CuPdBaSi (R3m)
functional: PET-MAD-S 1.6 (machine-learned potential)
unit-cell volume (hexagonal axes): 266.3 Å³
number of formula units Z: 3

FeSc2GaO6 (P-6m2)
functional: r2SCAN+U
unit-cell volume: 111.4 Å³
number of atoms in the cell: 10

AgGaS2 (Pmn21)
functional: r²SCAN
unit cell volume (Z = 2): 174.3 Å³

V6Fe11B5 (C2/m)
functional: PBE
unit cell volume: 453.6 Å³
number of formula units Z: 2
volume per atom: 10.31 Å³

GaMgLiH₆ (C2)
functional: PBEsol
volume of the conventional unit cell: 365.0 Å³
number of atoms in the cell: 36

Fe₄Hg₃O₆F₆ (I-42m)
functional: PBE+U
unit cell volume (Z = 2): 744.0 Å³

Ru (ruthenium) (Pm-3n)
functional: r²SCAN
unit cell volume (8 atoms): 111.3 Å³
volume per atom: 13.91 Å³

Mo₂W₂NbC₅ (P3m1)
functional: r²SCAN
conventional cell volume: 106.0 Å³
number of formula units Z: 1

TiHf₂N (R-3m)
functional: r²SCAN
cell volume V (hexagonal axes, Z = 3): 195.6 Å³

Ba3HfSnO7 (I4mm)
functional: MACE-MPA-0 (machine-learned potential)
volume of the unit cell: 386.6 Å³
number of atoms in the cell: 24
volume per atom: 16.11 Å³

α-cristobalite SiO2 (P41212)
functional: AM05
unit cell volume (12 atoms): 185.3 Å³
volume per atom: 15.44 Å³

TiZrGe₂Si₂ (F222)
functional: PBEsol
cell volume: 380.6 Å³
number of formula units Z: 4